Simulation summary

## Ba3Te2S (P-3m1)
r2SCAN+rVV10 and r2SCAN results
strongest infrared line: 145 cm-1
strongest infrared line's intensity: 543 km/mol
total infrared intensity: 1387 km/mol
highest polar longitudinal frequency: 216 cm-1

## NbO2 (No. 14)
r2SCAN results
strongest infrared line: 570 cm-1
strongest infrared line's intensity: 1148 km/mol
total infrared intensity: 4440 km/mol
highest polar longitudinal frequency: 745 cm-1

## Ag2PdCl4 (No. 64)
r2SCAN results
strongest infrared line: 313 cm-1
strongest infrared line's intensity: 77.4 km/mol
total infrared intensity: 443 km/mol
highest polar longitudinal frequency: 325 cm-1

## Mg4W2O9 (No. 15)
r2SCAN+U and HSE06 results
strongest infrared line: 282 cm-1
strongest infrared line's intensity: 1598 km/mol
total infrared intensity: 12023 km/mol
highest polar longitudinal frequency: 859 cm-1

## C14H14CoN8O2 (No. 14)
r2SCAN+rVV10 and HSE06 results
strongest infrared line: 2128 cm-1
strongest infrared line's intensity: 3968 km/mol
total infrared intensity: 10070 km/mol
highest polar longitudinal frequency: 3220 cm-1

## Ag2P2O7 (No. 15)
r2SCAN and HSE06 results
strongest infrared line: 1023 cm-1
strongest infrared line's intensity: 1991 km/mol
total infrared intensity: 9883 km/mol
highest polar longitudinal frequency: 1208 cm-1

## BiMg2FeO6 (R3)
r2SCAN+U and HSE06 results
strongest infrared line: 447 cm-1
strongest infrared line's intensity: 2323 km/mol
total infrared intensity: 7914 km/mol
highest polar longitudinal frequency: 667 cm-1

## NiAlS2 (No. 24)
r2SCAN+U and HSE06 results
strongest infrared line: 440 cm-1
strongest infrared line's intensity: 379 km/mol
total infrared intensity: 1288 km/mol
highest polar longitudinal frequency: 493 cm-1

## Ba2Mg2As2O (No. 12)
r2SCAN results
strongest infrared line: 569 cm-1
strongest infrared line's intensity: 877 km/mol
total infrared intensity: 3400 km/mol
highest polar longitudinal frequency: 603 cm-1

## MgS (No. 160)
r2SCAN results
strongest infrared line: 338 cm-1
strongest infrared line's intensity: 378 km/mol
total infrared intensity: 760 km/mol
highest polar longitudinal frequency: 434 cm-1
observed: MgS (NaCl type, Fm-3m): zone-centre LO phonon = 430 cm⁻¹

## BiGaAl2S6 (No. 15)
r2SCAN+rVV10 and r2SCAN results
strongest infrared line: 507 cm-1
strongest infrared line's intensity: 1227 km/mol
total infrared intensity: 4584 km/mol
highest polar longitudinal frequency: 555 cm-1

## Ca3C3Se (No. 187)
r2SCAN results
strongest infrared line: 1733 cm-1
strongest infrared line's intensity: 2619 km/mol
total infrared intensity: 5609 km/mol
highest polar longitudinal frequency: 1778 cm-1

## perovskite CaSnO3
r2SCAN results
strongest infrared line: 302 cm-1
strongest infrared line's intensity: 632 km/mol
total infrared intensity: 3712 km/mol
highest polar longitudinal frequency: 726 cm-1

## LaBiO2S (No. 156)
r2SCAN results
strongest infrared line: 165 cm-1
strongest infrared line's intensity: 1542 km/mol
total infrared intensity: 5251 km/mol
highest polar longitudinal frequency: 506 cm-1

## ZnNiPtO4 (No. 74)
r2SCAN+U and HSE06 results
strongest infrared line: 546 cm-1
strongest infrared line's intensity: 1080 km/mol
total infrared intensity: 3164 km/mol
highest polar longitudinal frequency: 675 cm-1

## half-Heusler TiPdSn
r2SCAN results
strongest infrared line: 218 cm-1
strongest infrared line's intensity: 875 km/mol
total infrared intensity: 912 km/mol
highest polar longitudinal frequency: 243 cm-1